TaO5N in Immm
functional: DFT-HSE06
total spin moment: 0.00 μB per formula unit

MnFePdNi5 in Amm2
functional: DFT-HSE06
remark: another spin order may be lower
total spin moment: 11.55 μB per formula unit

ZnFeRbAs2 in I-4m2
functional: DFT-HSE06
total spin moment: 0.00 μB per formula unit

Cs2S in P63/mmc
functional: r2SCAN+rVV10
total spin moment: 0.00 μB per formula unit

GaAsSe in Pm
functional: DFT-r2SCAN
total spin moment: 0.00 μB per formula unit

FeMnNaAs2 in P42/mmc
functional: DFT-r2SCAN
total spin moment: 0.00 μB per formula unit

RhMnTe in F-43m
functional: DFT-PBEsol
total spin moment: 4.00 μB per formula unit

SiSeS in Ima2
functional: r2SCAN+rVV10
total spin moment: 0.00 μB per formula unit

NaB2AsO6 in R-3
functional: DFT-r2SCAN
total spin moment: 0.00 μB per formula unit

Eu2H3Cl in P-3m1
functional: DFT-r2SCAN
total spin moment: 14.00 μB per formula unit

CdZnCe in P-62m
functional: HSE12s
remark: doubtful; another spin order may be lower
total spin moment: 1.33 μB per formula unit

AuK2H5 in P4/mmm
functional: DFT-PBE
total spin moment: 0.00 μB per formula unit

BF6P in P1
functional: r2SCAN+rVV10
total spin moment: 0.00 μB per formula unit

HfCeN2 in R-3m
functional: DFT-HSE06
total spin moment: 0.00 μB per formula unit

SF7B in P213
functional: optB86b-vdW
total spin moment: 0.00 μB per formula unit

Cu3Ca2O5 in Cmmm
functional: DFT-r2SCAN
total spin moment: 0.00 μB per formula unit